Computed values

At the r2SCAN level, Ca$_2$LaCu$_9$ in No. 166 shows a number of 5d electrons per lanthanum atom in filled states of 2.6, a La 5d-band center vs. E$_F$ (occupied states) of -2.66 eV, a number of 4f electrons per lanthanum atom in filled states of 0.2, a La 4f-band center vs. E$_F$ (occupied states) of -2.39 eV, a number of 3d electrons per copper atom in filled states of 9.8 and a Cu 3d-band center vs. E$_F$ (occupied states) of -3.13 eV.
At the r2SCAN level, La2Ir3PtSn4 in P-4m2 shows a calculated E$_g$ of 0.00 eV.
According to r2SCAN+rVV10 with HSE06 band edges, a S interstitial in InGaS$_3$ in No. 36 (at the chemical potential limit most favorable to the defect) has a ΔE$_f$(q = -2) with the Fermi energy at the VBM of 6.34 eV.
According to r2SCAN+U, Na$_2$LaCeF$_8$ in No. 119 has a mean atomic volume of 14.9 A^3/atom.
According to r2SCAN with HSE06 band edges, O-site N in PZT 20/80 in No. 35 (8f site at (0.25, 0.35, 0.35), most favorable growth conditions for the defect) has a ΔE$_f$(q = +3) with the Fermi energy at the VBM of 1.62 eV, a ΔE$_f$(q = +2) with the Fermi energy at the VBM of 1.97 eV, a ΔE$_f$(q = 0) with the Fermi energy at the VBM of 3.57 eV and a ΔE$_f$(q = -1) with the Fermi energy at the VBM of 4.14 eV.
At the HSE06+D3 level, C$_{14}$H$_{14}$N$_4$O$_4$ in No. 2 ((100)-plane biaxial strain: +1.5%) shows a calculated E$_g$ of 3.18 eV.
According to PBEsol, a neutral vacancy on the Ti sublattice (next to 2 Al, 2 Mo and 8 Ti) in Ti$_4$MoAl$_3$ in No. 8 (supercell of 32 atoms) has a mean density of states in a window of roughly ±0.4 eV centred on E$_F$ of 0.942 states/eV per atom.
At the r2SCAN+U level, cobalt tellurite in No. 62 (T/K = 600) shows a median phonon mean free path for heat conduction of 7.7 nm, a median v$_g$ (heat carriers) of 2.6 km/s and a median relaxation time of heat-carrying phonons of 2.5 ps.